{"formula": "Sc3RuPt2Ge3", "sg": "Amm2", "xc": "r2SCAN", "field gradient's asymmetry (Ru)": 0.76}
{"formula": "Mg2NiPd", "sg": "P4/mmm", "xc": "r2SCAN", "field gradient's asymmetry (Pd)": 0.00, "quadrupole coupling size (Pd) [MHz]": 4.46, "highest NQR line (Pd) [MHz]": 1.34}
{"formula": "Sc2MgRh5Si2", "sg": "P4/mbm", "xc": "r2SCAN", "field gradient's asymmetry (Si)": 0.49}
{"formula": "HgSc2Se4", "sg": "Fd-3m", "xc": "r²SCAN+rVV10", "field gradient's asymmetry (Se)": 0.00}